La3SrTe4 (space group Cmmm, no. 65)
functional: r2SCAN+rVV10
energy above hull: 26 meV/atom
cohesive energy: 4.95 eV/atom
states at Fermi level: 0.56 per eV per atom
unenhanced Sommerfeld coefficient: 10.48 mJ/(mol K²)
density: 6.14 g/cm³
formation energy with spin-orbit coupling: -1.858 eV/atom

amorphous La–Zr–Te–O (19.4 at.% La, 14.6 at.% Zr, 2.6 at.% Te and 63.4 at.% O)
functional: r2SCAN+rVV10
remark: a learned potential made the glass
vibrational entropy at 300 K: 2.80 k_B per atom
zero-point energy: 57.4 meV/atom

ScPtCa2O6 (space group P2_1/c, no. 14)
functional: DFT (r2SCAN)
isochoric heat capacity (50 K): 24 J/(mol K)
isochoric heat capacity (100 K): 80 J/(mol K)
isochoric heat capacity (200 K): 159 J/(mol K)
isochoric heat capacity (298 K): 198 J/(mol K)
isochoric heat capacity (600 K): 234 J/(mol K)
isochoric heat capacity (1000 K): 244 J/(mol K)

Mn2MgF6 (space group R-3, no. 148)
functional: r2SCAN+U
isochoric heat capacity (50 K): 35.1 J/(mol K)
isochoric heat capacity (100 K): 92.7 J/(mol K)
isochoric heat capacity (200 K): 162.9 J/(mol K)
isochoric heat capacity (298 K): 191.7 J/(mol K)
isochoric heat capacity (600 K): 215.1 J/(mol K)
isochoric heat capacity (1000 K): 221.4 J/(mol K)

Sr5LaTe6 (space group C2/m)
functional: r2SCAN+rVV10
energy above hull: 28 meV/atom
cohesive energy: 4.39 eV/atom
states at Fermi level: 0.25 per eV per atom
unenhanced Sommerfeld coefficient: 7.2 mJ/(mol K²)
density: 5.14 g/cm³
formation energy with spin-orbit coupling: -1.971 eV/atom

Ni2Nb2GeSi (space group Pmc2_1, no. 26)
functional: DFT (r2SCAN)
energy above hull: 0.0 meV/atom
cohesive energy: 5.76 eV/atom
states at Fermi level: 0.60 per eV per atom
unenhanced Sommerfeld coefficient: 8.52 mJ/(mol K²)
density: 8.12 g/cm³

ZrFeRhGa (space group F-43m), (110) surface, 4.3 Å film
functional: PBEsol+DMFT
electronic heat capacity coefficient γ: 30.032 mJ/(mol K²)

TiBaO3 (space group C2/c, no. 15)
functional: DFT (r2SCAN)
vibrational entropy (50 K): 11.5 J/(mol K)
vibrational entropy (100 K): 35.5 J/(mol K)
vibrational entropy (200 K): 80.0 J/(mol K)
vibrational entropy (298 K): 116.5 J/(mol K)
vibrational entropy (600 K): 192.5 J/(mol K)
vibrational entropy (1000 K): 253.5 J/(mol K)
lab value: TiBaO3 (P4mm): standard entropy 107.9 J/(mol K) (298 K)

RuAg (space group Pm-3m, no. 221)
functional: PBEsol+DMFT
electronic heat capacity coefficient γ: 9.288 mJ/(mol K²)

NbHf2CN2(110) slab (space group I4mm, no. 107), 4.5 Å film
functional: PBEsol+DMFT
electronic heat capacity coefficient γ: 4.872 mJ/(mol K²)

Hf2Zr3Ni2 (space group C2/m)
functional: DFT (r2SCAN)
energy above hull: 48 meV/atom
cohesive energy: 5.82 eV/atom
states at Fermi level: 0.96 per eV per atom
unenhanced Sommerfeld coefficient: 15.82 mJ/(mol K²)
density: 9.20 g/cm³
formation energy with spin-orbit coupling: -0.241 eV/atom

Ca7Ni4Si13 (space group P4/m)
functional: DFT (r2SCAN)
energy above hull: 109 meV/atom
cohesive energy: 4.37 eV/atom
states at Fermi level: 0.35 per eV per atom
unenhanced Sommerfeld coefficient: 19.9 mJ/(mol K²)
density: 3.48 g/cm³

PtCoNi6 (space group P-6m2, no. 187)
functional: PBEsol+DMFT
electronic heat capacity coefficient γ: 183.84 mJ/(mol K²)

AlTi2N (space group R3m, no. 160)
functional: DFT (r2SCAN)
vibrational entropy (50 K): 1.2 J/(mol K)
vibrational entropy (100 K): 11.2 J/(mol K)
vibrational entropy (200 K): 42.4 J/(mol K)
vibrational entropy (298 K): 70.8 J/(mol K)
vibrational entropy (600 K): 132.0 J/(mol K)
vibrational entropy (1000 K): 180.8 J/(mol K)

Sn6NiCa2 (space group Amm2, no. 38)
functional: DFT (r2SCAN)
energy above hull: 42 meV/atom
cohesive energy: 3.53 eV/atom
states at Fermi level: 0.41 per eV per atom
unenhanced Sommerfeld coefficient: 8.73 mJ/(mol K²)
density: 6.01 g/cm³
formation energy with spin-orbit coupling: -0.372 eV/atom

AuNi, film with its surfaces parallel to the (001) planes, about 14 Å thick
functional: PBEsol+DMFT
electronic heat capacity coefficient γ: 19.760 mJ/(mol K²)

EuGa2Te4 (space group Cccm)
functional: r2SCAN+rVV10
energy above hull: 0.0 meV/atom
cohesive energy: 3.49 eV/atom
states at Fermi level: 0.23 per eV per atom
unenhanced Sommerfeld coefficient: 3.78 mJ/(mol K²)
density: 5.97 g/cm³
formation energy with spin-orbit coupling: -0.842 eV/atom

Co2NiAl4 (space group R3m), (11-20) surface, 4.1 Å film
functional: PBEsol+DMFT
electronic heat capacity coefficient γ: 105.98 mJ/(mol K²)

β-CrPO4
functional: r2SCAN+U
vibrational entropy (50 K): 1.8 J/(mol K)
vibrational entropy (100 K): 11.4 J/(mol K)
vibrational entropy (200 K): 43.2 J/(mol K)
vibrational entropy (298 K): 75.6 J/(mol K)
vibrational entropy (600 K): 154.2 J/(mol K)
vibrational entropy (1000 K): 223.2 J/(mol K)

MgY6Te8 (space group Fm-3m, no. 225)
functional: r2SCAN+rVV10
energy above hull: 35 meV/atom
cohesive energy: 4.73 eV/atom
states at Fermi level: 0.28 per eV per atom
unenhanced Sommerfeld coefficient: 10.1 mJ/(mol K²)
density: 5.73 g/cm³
formation energy with spin-orbit coupling: -1.529 eV/atom

SrIr3Ge2 (space group P6/mmm)
functional: DFT (r2SCAN)
energy above hull: 45 meV/atom
cohesive energy: 5.71 eV/atom
states at Fermi level: 0.39 per eV per atom
unenhanced Sommerfeld coefficient: 5.52 mJ/(mol K²)
density: 12.63 g/cm³
formation energy with spin-orbit coupling: -0.534 eV/atom

HgSe (space group F-43m, no. 216)
functional: a learned potential, harmonic, at constant volume, without any electrons' part, on a structure that the potential relaxed and DFT didn't
harmonic heat capacity at 298 K by a learned potential: 48.4 J/(mol K)
lab value: heat capacity 49.79 J/(mol K) (zinc blende, 300 K)

CoRhAs (space group Pnma)
functional: r2SCAN, harmonic
ratio of the lowest phonon gap's upper edge to its lower (1 if there is no gap) by r2SCAN: 1
zero-point energy by r2SCAN: 32.7 meV per atom
vibrational entropy at 298 K by r2SCAN: 96.9 J/(mol K)

RuN2 (space group Pnnm, no. 58)
functional: PBEsol+DMFT
electronic heat capacity coefficient γ: 3.897 mJ/(mol K²)

B11 TiAu (space group P4/nmm), +0.8% uniaxial strain along [001]
functional: PBEsol+DMFT
electronic heat capacity coefficient γ: 2.922 mJ/(mol K²)

Pt3CaO6 (space group Cmmm, no. 65)
functional: first-order quasi-harmonic phonons in HSE06 (with r2SCAN's k-mesh correction)
mean linear thermal expansion at 300 K by HSE06: 4.7 10⁻⁶/K
mean linear thermal expansion from 300 to 1000 K by HSE06: 6.1 10⁻⁶/K
mean Grüneisen parameter at 300 K by HSE06: 1.17
thermal pressure coefficient at 300 K by HSE06: 2.97 MPa/K
Reuss bulk modulus at 300 K by HSE06: 210.4 GPa
heat capacity at constant pressure at 300 K by HSE06: 181 J/(mol K)

double perovskite MoLa2LiO6
functional: r2SCAN+U
isochoric heat capacity (50 K): 37 J/(mol K)
isochoric heat capacity (100 K): 90 J/(mol K)
isochoric heat capacity (200 K): 165 J/(mol K)
isochoric heat capacity (298 K): 201 J/(mol K)
isochoric heat capacity (600 K): 235 J/(mol K)
isochoric heat capacity (1000 K): 244 J/(mol K)

CsPt9CuSiAs2 (space group Amm2)
functional: a learned potential, harmonic, on a structure that the potential relaxed and DFT didn't
ratio of the lowest phonon gap's upper edge to its lower (1 if there is no gap) by a learned potential: 1.03
zero-point energy by a learned potential: 26.5 meV per atom
vibrational entropy at 298 K by a learned potential: 540 J/(mol K)

Ta2Co2AlSb (space group I-42d)
functional: DFT (r2SCAN)
vibrational entropy (50 K): 10.8 J/(mol K)
vibrational entropy (100 K): 45.0 J/(mol K)
vibrational entropy (200 K): 115.2 J/(mol K)
vibrational entropy (298 K): 166.8 J/(mol K)
vibrational entropy (600 K): 265.8 J/(mol K)
vibrational entropy (1000 K): 341.4 J/(mol K)

Al5Ni2Co2Ru(11-20) slab (space group Cm, no. 8), 4.1 Å film
functional: PBEsol+DMFT
electronic heat capacity coefficient γ: 31.08 mJ/(mol K²)

Rh4Hf3Si4 (space group Immm, no. 71)
functional: DFT (r2SCAN)
energy above hull: 26 meV/atom
cohesive energy: 6.46 eV/atom
states at Fermi level: 0.45 per eV per atom
unenhanced Sommerfeld coefficient: 11.8 mJ/(mol K²)
density: 10.41 g/cm³
formation energy with spin-orbit coupling: -1.043 eV/atom

Al13Ag2 (space group P-1, no. 2)
functional: DFT (r2SCAN)
energy above hull: 38 meV/atom
cohesive energy: 3.47 eV/atom
states at Fermi level: 0.35 per eV per atom
unenhanced Sommerfeld coefficient: 12.4 mJ/(mol K²)
density: 3.87 g/cm³